- ScBC [P-6m2]: anisotropic Eliashberg theory in PBEsol superconducting temperature by anisotropic Eliashberg theory 0.0 K
- SrMg2Pt [Cmcm]: anisotropic Eliashberg theory in PBEsol superconducting temperature by anisotropic Eliashberg theory 0.0 K
- TiCu2Zn [Fm-3m]: anisotropic Eliashberg theory in PBEsol superconducting temperature by anisotropic Eliashberg theory 0.0 K
- ThHg [P4/mmm]: anisotropic Eliashberg theory in PBEsol superconducting temperature by anisotropic Eliashberg theory 0.4 K
- hexagonal niobium diboride: anisotropic Eliashberg theory in PBEsol superconducting temperature by anisotropic Eliashberg theory 9.2 K [observed: superconducting temperature 0.62 K (conflicting reports)]
- BaOs2P2 [I4/mmm]: anisotropic Eliashberg theory in PBEsol superconducting temperature by anisotropic Eliashberg theory 0.0 K
- MgZrHg6 [Fm-3m]: anisotropic Eliashberg theory in PBEsol superconducting temperature by anisotropic Eliashberg theory 1.1 K
- Li2RhH3 [Immm]: anisotropic Eliashberg theory in PBEsol superconducting temperature by anisotropic Eliashberg theory 0.2 K
- BaCuAs [P6_3/mmc]: anisotropic Eliashberg theory in PBEsol superconducting temperature by anisotropic Eliashberg theory 0.0 K
- Sc3TcAl3Ge2 [P-62m]: anisotropic Eliashberg theory in PBEsol superconducting temperature by anisotropic Eliashberg theory 0.0 K
- MoRe [Pm-3m]: anisotropic Eliashberg theory in PBEsol superconducting temperature by anisotropic Eliashberg theory 18.7 K [observed: MoRe (phase not stated): superconducting temperature 7.8 K]
- L12 NbZn3 [Pm-3m]: anisotropic Eliashberg theory in PBEsol superconducting temperature by anisotropic Eliashberg theory 0.0 K
- niobium monoxide [Pm-3m]: anisotropic Eliashberg theory in PBEsol superconducting temperature by anisotropic Eliashberg theory 1.9 K [observed: superconducting temperature 1.25 K (NaCl type with ordered vacancies, broad transition)]
- AuTe2Br [Cmcm]: anisotropic Eliashberg theory in PBEsol superconducting temperature by anisotropic Eliashberg theory 0.0 K
- Sr2InGe2 [P4/mbm]: anisotropic Eliashberg theory in PBEsol superconducting temperature by anisotropic Eliashberg theory 4.4 K
- rhodium disulfide [Pa-3]: anisotropic Eliashberg theory in PBEsol superconducting temperature by anisotropic Eliashberg theory 23.0 K
- AlB2 [P6/mmm]: anisotropic Eliashberg theory in PBEsol superconducting temperature by anisotropic Eliashberg theory 2.5 K
- ThAu2Al2 [P4/nmm]: anisotropic Eliashberg theory in PBEsol superconducting temperature by anisotropic Eliashberg theory 0.0 K
- Ir2GaGe3 [P-4m2]: anisotropic Eliashberg theory in PBEsol superconducting temperature by anisotropic Eliashberg theory 9.6 K
- RaAu [Pm-3m]: anisotropic Eliashberg theory in PBEsol superconducting temperature by anisotropic Eliashberg theory 0.9 K
- SrCd [Pm-3m]: anisotropic Eliashberg theory in PBEsol superconducting temperature by anisotropic Eliashberg theory 0.0 K
- fluorite-type cobalt disilicide: anisotropic Eliashberg theory in PBEsol superconducting temperature by anisotropic Eliashberg theory 0.4 K [observed: superconducting temperature 1.4 K]
- PaRh6As4 [P-6m2]: anisotropic Eliashberg theory in PBEsol superconducting temperature by anisotropic Eliashberg theory 1.9 K
- NbBS [P-3m1]: anisotropic Eliashberg theory in PBEsol superconducting temperature by anisotropic Eliashberg theory 0.4 K
- A15 Mo3Al [Pm-3n]: anisotropic Eliashberg theory in PBEsol superconducting temperature by anisotropic Eliashberg theory 0.0 K [observed: superconducting temperature 0.58 K (A15, highest reported, composition may deviate from 3:1)]
- ThPt2 [I4/mmm]: anisotropic Eliashberg theory in PBEsol superconducting temperature by anisotropic Eliashberg theory 0.0 K
- Hf2Cu [I4/mcm]: anisotropic Eliashberg theory in PBEsol superconducting temperature by anisotropic Eliashberg theory 8.2 K
- 1T-rhodium ditelluride: anisotropic Eliashberg theory in PBEsol superconducting temperature by anisotropic Eliashberg theory 2.9 K [observed: RhTe2 (C2, Pa-3): superconducting temperature 1.51 K]
- In2Pb4Sn [R-3m]: anisotropic Eliashberg theory in PBEsol superconducting temperature by anisotropic Eliashberg theory 5.6 K
- Cu3Au-type MgPt3: anisotropic Eliashberg theory in PBEsol superconducting temperature by anisotropic Eliashberg theory 0.6 K
- Li3ZrP2 [P-3m1]: anisotropic Eliashberg theory in PBEsol superconducting temperature by anisotropic Eliashberg theory 1.3 K
- thorium hexaboride [Pm-3m]: anisotropic Eliashberg theory in PBEsol superconducting temperature by anisotropic Eliashberg theory 0.0 K [observed: superconducting temperature 0.74 K (CaB6 type)]